Simulation summary

With r²SCAN, we obtain for La1 Ru2 Si2 Y1 in P4mm a volume of the unit cell of 122.7 Å³ and a number of formula units Z of 1. Calculations on Bi1 Ga1 Ni2 in Pmn2_1 with PBE yield a volume of the unit cell (8 atoms) of 130.7 Å³. Calculations on Sr4Ca3Au2 in C2/m with PET-MAD-S 1.6 (machine-learned potential) yield a volume of the unit cell of 722.4 Å³, a number of atoms in the cell of 18 and a volume per atom of 40.13 Å³. Calculations on Cd3 Hg1 Se1 Te3 in P3m1 with PBEsol+D3 yield a volume of the unit cell (8 atoms) of 259.0 Å³. With PBEsol, we obtain for Cu3 Ru2 in R-3m a volume of the unit cell (hexagonal axes, Z = 3) of 187.0 Å³. With PBE, we obtain for rock salt indium nitride a volume of the unit cell of 103.8 Å³ and a number of formula units Z of 4. With PBEsol, we obtain for rock salt titanium carbide a volume of the unit cell of 79.14 Å³ and a number of atoms in the cell of 8. With r²SCAN+rVV10, we obtain for B1 N2 Sc1 in P-3m1 a volume of the unit cell of 79.13 Å³ and a number of formula units Z of 2. Calculations on Mo1 Sb2 in C2/m with r²SCAN+rVV10 yield a volume of the unit cell (Z = 4) of 254.6 Å³. Calculations on Al3 Ti2 Zn3 in Pmmm with r²SCAN+rVV10 yield a volume of the unit cell of 118.3 Å³, a number of formula units Z of 1 and a volume per atom of 14.79 Å³. Calculations on Ag1 K5 O2 Po1 in P4/mmm with AM05 yield a volume of the unit cell of 276.9 Å³ and a number of formula units Z of 1. Calculations on La1 Sb6 Y5 in C2/m with r²SCAN yield a volume of the unit cell (Z = 2) of 740.4 Å³. Calculations on Si2Te3 in C2 with HSE06 yield a volume of the unit cell of 710.2 Å³, a number of atoms in the cell of 20 and a volume per atom of 35.51 Å³. Calculations on Cl1 F2 K3 in Immm with SevenNet-l3i5 (machine-learned potential) yield a volume of the unit cell of 302.2 Å³ and a number of atoms in the cell of 12. With rev-vdW-DF2, we obtain for YGe2 in P21/m a volume of the unit cell of 130.0 Å³ and a number of atoms in the cell of 6. Calculations on wurtzite aluminum arsenide with PBE yield a volume of the unit cell (Z = 2) of 94.77 Å³. With PBEsol, we obtain for Al1 B1 Ga2 Sb4 in P-42m a volume of the unit cell of 206.5 Å³ and a number of formula units Z of 1. With r²SCAN+rVV10, we obtain for Mn5Te8 in C2/m a volume of the unit cell of 675.0 Å³ and a number of atoms in the cell of 26. Calculations on B2 Fe5 in Cmmm with r²SCAN yield a volume of the unit cell (14 atoms) of 136.1 Å³. With r²SCAN, we obtain for Cu1 Ni3 O6 in Cmmm a volume of the unit cell of 181.8 Å³ and a number of atoms in the cell of 20. Calculations on D03 triiron aluminide with RPBE yield a volume of the unit cell (Z = 4) of 195.4 Å³. Calculations on Cl4 Cs2 I2 Te1 in I4/mmm with r²SCAN+rVV10 yield a volume of the unit cell of 643.7 Å³, a number of formula units Z of 2 and a volume per atom of 35.76 Å³. Calculations on iron in Fm-3m with vdW-DF2 (remark: doubtful) yield a volume of the unit cell (4 atoms) of 43.55 Å³. With PBEsol, we obtain for zircon-type scandium vanadate in I4_1/amd a volume of the unit cell of 278.4 Å³ and a number of atoms in the cell of 24.